Simulation summary

δ-TaN was studied in DFT (r2SCAN), where its bulk modulus B equals 354 GPa. When TaN (phase not stated) is measured, the bulk modulus is 288 GPa.
barium tungsten oxide (Ba3WO6) [R-3, #148] (T/K = 600) was studied in DFT (r2SCAN), where its frequency below which phonons contribute 50% of κL in 100 nm grains equals 39 1/cm and its frequency below which phonons contribute 90% of κL in 100 nm grains equals 130 1/cm.
Ca on Ga's site next to Li on Ga's site in β-Ga2O3 [C2/m] was studied in hybrid DFT (HSE06) (remark: the host may rearrange around Ca_Ga–Li_Ga(+1)), where its pairing energy (Fermi level at the host's own trapped hole's level, positive if bound) equals 1.38 eV.
Within DFT (r2SCAN), intermetallic Fe3Al2 [Fdd2, #43] is found to have a plasma energy ħω_p of 4.10 eV, a root-mean-square Fermi velocity of 4.10 ×10⁵ m/s, a ρλ of 16.5 ×10⁻¹⁶ Ω m², a lowest Drude plasma frequency of 3.88 eV, a max. plasma freq. of 4.42 eV and a ρλ along the most favorable axis of 13.9 ×10⁻¹⁶ Ω m².